Simulation summary

| Compound | Symmetry | System | Theory | Remark | Result |
|---|---|---|---|---|---|
| NScZr | P3m1 | - | DFT (r2SCAN) | - | ρλ figure of merit along the worst transport axis 39.7 ×10⁻¹⁶ Ω m²; degree of transport spin polarisation 41 % |
| hafnia (HfO₂) | C2/m | - | DFT (r2SCAN) | - | mean Bader charge on hafnium atoms 2.71 e; mean Bader charge on oxygen atoms -1.36 e |
| Sr2ZnPdO5 | Cmc21 | Sr vacancy, site 4a at 0 0.1 0, in equilibrium with the phases into which the crystal would decompose | r2SCAN with HSE06 band edges | further charges may be stable | ΔEf(q = +2) with the Fermi energy at the VBM 2.10 eV; ΔEf(q = 0) with the Fermi energy at the VBM 2.41 eV; ΔEf(q = -2) with the Fermi energy at the VBM 4.28 eV |
| Au₄GaSc₅ | P4/mmm | - | DFT (r2SCAN) | - | Fermi-level density of states 0.58 per eV per atom |